- BaAg2SiS4 [I222]: r2SCAN cell volume V (16 atoms) 370.9 Å³